With DFT-r2SCAN, we obtain for PrPt (010) (space group Cmcm, no. 63) (top layer Pr, then Pt) a displacement of surface praseodymium atoms away from the middle of the slab of -0.06 Å.
Calculations on GdBi2O4F (space group P4/mmm) with DFT-r2SCAN yield a Bader volume averaged over Gd sites of 13.7 Å³, a Bader volume averaged over Bi sites of 20.5 Å³, a Bader volume averaged over O sites of 13.1 Å³ and a Bader volume averaged over F sites of 18.5 Å³.